BaNiGe3 (I4mm); r2SCAN meta-GGA; mean interband ε2 from 800 to 2500 nm: 28
MgAu8Sn2 (Immm); r2SCAN meta-GGA; mean interband ε2 from 800 to 2500 nm: 66
CoNiPt2 (P4/mmm); r2SCAN meta-GGA; mean interband ε2 from 800 to 2500 nm: 35
LaAuGa (Pnma); r2SCAN meta-GGA; mean interband ε2 from 800 to 2500 nm: 31
CaIr2 (P63/mmc); r2SCAN meta-GGA; mean interband ε2 from 800 to 2500 nm: 39
ZrNi3Ga2 (P6_3/mmc); r2SCAN meta-GGA; mean interband ε2 from 800 to 2500 nm: 32
CoPd6Zn (P4/mmm); r2SCAN meta-GGA; mean interband ε2 from 800 to 2500 nm: 43
Fe5Al3 (Cmmm); r2SCAN meta-GGA; mean interband ε2 from 800 to 2500 nm: 23
Sn2TeSe2 (Immm); r2SCAN+rVV10; mean interband ε2 from 800 to 2500 nm: 12
Ti3CrRh2 (P4/mmm); r2SCAN meta-GGA; mean interband ε2 from 800 to 2500 nm: 41
AgAu4Zn3 (I4/mmm); r2SCAN meta-GGA; mean interband ε2 from 800 to 2500 nm: 41
AgIn2Te4 (I-4); r2SCAN+rVV10; mean interband ε2 from 800 to 2500 nm: 5.4
La4CSe2S (P2/m); r2SCAN+rVV10; mean interband ε2 from 800 to 2500 nm: 11
ScZr2Al (Cmcm); r2SCAN meta-GGA; mean interband ε2 from 800 to 2500 nm: 39
WMo14Al (P4/mmm); r2SCAN meta-GGA; mean interband ε2 from 800 to 2500 nm: 59
Ta10Al6B (P-31m); r2SCAN meta-GGA; mean interband ε2 from 800 to 2500 nm: 35
Hf2MnPd (P4/mmm); r2SCAN meta-GGA; mean interband ε2 from 800 to 2500 nm: 24
Y2AlSn (P2_1/m); r2SCAN meta-GGA; mean interband ε2 from 800 to 2500 nm: 19
Ho3WB7 (Cmcm); r2SCAN meta-GGA; mean interband ε2 from 800 to 2500 nm: 26
Nb4CoGe (P4/mcc); r2SCAN meta-GGA; mean interband ε2 from 800 to 2500 nm: 47
YScIn (I4mm); r2SCAN meta-GGA; mean interband ε2 from 800 to 2500 nm: 30
Ca4Ir8As7 (P2_1/m); r2SCAN meta-GGA; mean interband ε2 from 800 to 2500 nm: 24
Zr2MoZn (P4/mmm); r2SCAN meta-GGA; mean interband ε2 from 800 to 2500 nm: 34
Cs2InBi2 (C2/m); r2SCAN+rVV10; mean interband ε2 from 800 to 2500 nm: 6.2
Ta2Co2In (P4/mbm); r2SCAN meta-GGA; mean interband ε2 from 800 to 2500 nm: 35
Mg2PtSn2 (P-1); r2SCAN meta-GGA; mean interband ε2 from 800 to 2500 nm: 27
Ag6Zn4Al (Cmcm); r2SCAN meta-GGA; mean interband ε2 from 800 to 2500 nm: 29
D023 Pd3Tl; r2SCAN meta-GGA; mean interband ε2 from 800 to 2500 nm: 62
Ba2CaPt9 (R-3m); r2SCAN meta-GGA; mean interband ε2 from 800 to 2500 nm: 38
Nb7Ir6 (R-3m); r2SCAN meta-GGA; mean interband ε2 from 800 to 2500 nm: 61
CaNiZnGe2 (I-4m2); r2SCAN meta-GGA; mean interband ε2 from 800 to 2500 nm: 19
orthorhombic CoTe2; r2SCAN meta-GGA; mean interband ε2 from 800 to 2500 nm: 24